DFT results

monoclinic La4IrSn (space group P2_1/m), 119Sn nuclear gamma resonance (NGR) spectrum by r²SCAN -> Sn isomer shift δ (vs. CaSnO3 or SnO2) 1.94 mm/s
Li6WO6 (space group R-3) by r²SCAN -> atomisation energy per atom including spin-orbit effects 4.92 eV/atom
melt-quenched amorphous Te-S-Si (35 at.% S and 15 at.% Si, balance Te) by r²SCAN+rVV10 (remark: a learned potential made the glass; the alloy has partly unmixed; its conductivities tend to be high) -> Cahill-Pohl lower limit to the thermal conductivity at room temperature 0.26 W m-1 K-1, Cahill minimum lattice thermal conductivity κ_min at high temperature 0.26 W m-1 K-1, longitudinal sound velocity 2.26 km s⁻¹, S-wave velocity 1.25 km s⁻¹
triclinic BaCa2AgF8 (space group P-1) by r²SCAN -> Nv at room temperature 4.8e+20 cm⁻³, spacing between the uppermost valence band and the next one of like spin 0.41 eV, ΔE to VB top of opposite spin 0.16 eV
Rh4AgGa5 (space group P4/mmm) by r²SCAN -> intensity reflection coefficient at 450 nm 47 %, intensity reflection coefficient at 550 nm 53 %, intensity reflection coefficient at 633 nm 59 %, intensity reflection coefficient at 650 nm 59 %
tetragonal AgCuAuBr4 (space group I-4) by r²SCAN -> calculated band-gap energy 0.00 eV
tetragonal Ag2InBSe4 (space group I-4), vacancy on the B sublattice, optimal growth conditions for forming the defect by r²SCAN with HSE06 band edges (remark: further charges may be stable) -> formation energy E_f of the defect with charge +1 for a Fermi level at the top of the valence band 1.88 eV, formation energy E_f of the defect with charge 0 for a Fermi level at the top of the valence band 2.00 eV, formation energy E_f of the defect with charge -3 for a Fermi level at the top of the valence band 4.39 eV
MgHgS2 (space group Cm), electrons by r²SCAN + spin-orbit coupling -> S at carrier concentration 1e+18 cm⁻³ and T = 600 K -384 μV K⁻¹, S at carrier concentration 1e+19 cm⁻³ and T = 600 K -197 μV K⁻¹, S at carrier concentration 1e+20 cm⁻³ and T = 600 K -66 μV K⁻¹
x-C2S (space group P2_1/c) by r²SCAN -> stiffness coefficient c46 3.3 GPa
Ca3Pd4Ga2 (space group C2/m) by r²SCAN -> stiffness coefficient c46 7.6 GPa
triclinic NaAt·2H2O (space group P-1) by r²SCAN+rVV10 -> number of 2p electrons per oxygen atom in filled states 5.0, band center ε_2p − E_VBM of occupied O states -4.99 eV, number of 1s electrons per hydrogen atom in filled states 0.4, band center ε_1s − E_VBM of occupied H states -7.69 eV, number of 6p electrons per astatine atom in filled states 5.6, band center ε_6p − E_VBM of occupied At states -0.63 eV
Ba3Te2O9 (space group P63/mmc), F on O's site, site 12k at 0.16 0.33 0.09 by HSE06 -> charge-state transition level (+1/-1) referenced to the VBM 2.78 eV, charge-state transition level (+1/-1) under the CBM 1.71 eV
orthorhombic Pt2CuAl3 (space group Cmmm) by r²SCAN -> density 10.63 g/cc, mean nearest-neighbour distance 2.610 Å, a 4.153 Å, b-axis length 12.48 Å, unit-cell parameter c 3.222 Å, average bond length from Pt to its 14 closest atoms 2.809 Å
LiMgNbO4 (space group Imma) by r²SCANh -> calculated band-gap energy 4.13 eV
monoclinic Ca2GaSn (space group P2_1/m) by r²SCAN -> average Bader charge of Ca 1.37 e, average Bader charge of Ga -1.22 e, average Bader charge of Sn -1.51 e
GdZnSn (space group P63/mmc) by r²SCAN -> formation energy per atom -0.66 eV/atom
MgCdGe2P3As (space group P1) by r²SCAN -> wavenumber of the lowest-lying optical phonon at the Brillouin zone centre (negative if imaginary) 73.93 cm⁻¹, mean high-frequency relative permittivity 9.995, polarization-averaged long-wavelength refractive index 3.161
Sr3GdRhO6 (space group R-3c), at 600 K by r²SCAN -> median phonon MFP for thermal transport 12 nm, median phonon group velocity (heat-carrying modes) 2.9 km s⁻¹, median heat-carrier lifetime 3.6 ps
monoclinic Ba2Te3O10 (space group C2/m) by r²SCAN -> average Bader charge of Ba 1.68 e, average Bader charge of Te 3.03 e, average Bader charge of O -1.25 e
Ru2HfSi (space group Fm-3m), (110) surface by r²SCAN -> E_surf 2.40 J/m²
orthorhombic Y6PtSe4 (space group Cmcm) by r²SCAN -> mean Bader atomic volume of yttrium 17.8 Å^3, mean Bader atomic volume of platinum 42.4 Å^3, mean Bader atomic volume of selenium 31.3 Å^3
Au4Zn2AlSn (space group R-3m) by r²SCAN -> Au 5d projected DOS at the Fermi level (states/eV per Au atom) 0.079, Zn 3d projected DOS at the Fermi level (states/eV per Zn atom) 0.007, Al 3p projected DOS at the Fermi level (states/eV per Al atom) 0.33, Sn 5s projected DOS at the Fermi level (states/eV per Sn atom) 0.058, Sn 5p projected DOS at the Fermi level (states/eV per Sn atom) 0.52
KNa4Cu3F12 (space group Im-3) by r²SCAN -> DOS(EF) 0.76 per eV per atom
orthorhombic NH4I3 (space group Pnma) by r²SCAN+rVV10 -> average Bader charge of N -1.15 e, average Bader charge of H 0.48 e, average Bader charge of I -0.25 e